{"formula": "WZrN", "sg": "P4/nmm", "xc": "r2SCAN", "density of states within about 0.2 eV of the Fermi energy [states/eV per atom]": 0.889}
{"formula": "BiNbCl", "sg": "P3m1", "case": "2D slab, 1-layer-thick film", "xc": "LDA", "density of states within about 0.2 eV of the Fermi energy [states/eV per atom]": 0.549}
{"formula": "TiMoN₂", "sg": "R3m", "case": "lattice parameters set to HfTiN₂ values", "xc": "r2SCAN", "density of states within about 0.2 eV of the Fermi energy [states/eV per atom]": 0.580, "avg. Fermi velocity v_F [10⁵ m/s]": 3.159}
{"formula": "α-Ta₂C", "sg": "P-3m1", "case": "-2.4% (0001) biaxial strain", "xc": "RPBE", "density of states within about 0.2 eV of the Fermi energy [states/eV per atom]": 0.226, "strain energy per atom [meV/atom]": 29.25, "half-trace of the in-plane stress tensor (compression negative) [GPa]": -14.12}
{"formula": "IrSi", "sg": "Pnma", "case": "lattice parameters set to NiSi values", "xc": "PBEsol", "density of states within about 0.2 eV of the Fermi energy [states/eV per atom]": 0.490}
{"formula": "B2 LaMg", "sg": "Pm-3m", "xc": "WC", "density of states within about 0.2 eV of the Fermi energy [states/eV per atom]": 0.995, "avg. Fermi velocity v_F [10⁵ m/s]": 3.668}
{"formula": "FeSi-type GaPt", "xc": "PBEsol", "density of states within about 0.2 eV of the Fermi energy [states/eV per atom]": 0.207, "Hill shear modulus [GPa]": 61.12, "Hill-averaged Young's modulus [GPa]": 166.1, "c11 [GPa]": 277.5, "c12 [GPa]": 154.8, "c44 [GPa]": 60.96}
{"formula": "NiSi₂", "sg": "Fm-3m", "case": "(111) facet, 9.3 Å thick film", "xc": "r2SCAN", "density of states within about 0.2 eV of the Fermi energy [states/eV per atom]": 0.270}
{"formula": "LuN", "sg": "Fm-3m", "xc": "PBE", "density of states within about 0.2 eV of the Fermi energy [states/eV per atom]": 0.028}
{"formula": "rocksalt TiC", "xc": "PBE", "density of states within about 0.2 eV of the Fermi energy [states/eV per atom]": 0.151, "avg. Fermi velocity v_F [10⁵ m/s]": 5.676, "direction-averaged Drude plasma frequency [eV]": 3.582, "direction-averaged resistivity scaling figure of merit (ρ_0λ) [10⁻¹⁶ Ω m²]": 23.44}
{"formula": "AlB2-type TiB₂", "case": "+1% (0001) biaxial strain", "xc": "PBEsol", "density of states within about 0.2 eV of the Fermi energy [states/eV per atom]": 0.128, "direction-averaged Drude plasma frequency [eV]": 3.389, "ħω_p,c [eV]": 3.288, "direction-averaged resistivity scaling figure of merit (ρ_0λ) [10⁻¹⁶ Ω m²]": 25.53, "ρλ perpendicular to the c-axis [10⁻¹⁶ Ω m²]": 24.66, "out-of-plane (c-axis) ρλ product [10⁻¹⁶ Ω m²]": 27.48}
{"formula": "AlTi₂N", "sg": "P6₃/mmc", "case": "ε_biax = +1% in the (0001) plane, all other strains zero", "xc": "PBEsol", "density of states within about 0.2 eV of the Fermi energy [states/eV per atom]": 0.473, "strain energy per atom [meV/atom]": 3.151, "half-trace of the in-plane stress tensor (compression negative) [GPa]": 3.856}
{"formula": "α-Sn", "sg": "Fd-3m", "case": "+1.5% (110) biaxial strain", "xc": "PBE", "density of states within about 0.2 eV of the Fermi energy [states/eV per atom]": 0.079}
{"formula": "W2BSi", "sg": "P-6m2", "xc": "PBEsol", "density of states within about 0.2 eV of the Fermi energy [states/eV per atom]": 0.584, "avg. Fermi velocity v_F [10⁵ m/s]": 3.848, "Hill shear modulus [GPa]": 88.19, "Hill-averaged Young's modulus [GPa]": 238.5, "c11 [GPa]": 314.7, "c12 [GPa]": 257.0}
{"formula": "delta-Ni₂Al₃", "xc": "PBEsol", "density of states within about 0.2 eV of the Fermi energy [states/eV per atom]": 0.259, "direction-averaged Drude plasma frequency [eV]": 5.376, "in-plane Drude plasma frequency [eV]": 5.759, "ħω_p,c [eV]": 4.513, "direction-averaged resistivity scaling figure of merit (ρ_0λ) [10⁻¹⁶ Ω m²]": 13.42, "ρλ perpendicular to the c-axis [10⁻¹⁶ Ω m²]": 11.74}
{"formula": "In", "case": "(10-11)-oriented film, thickness ≈ 12 Å, Sb substituted for the outermost In", "xc": "PW91", "density of states within about 0.2 eV of the Fermi energy [states/eV per atom]": 0.477}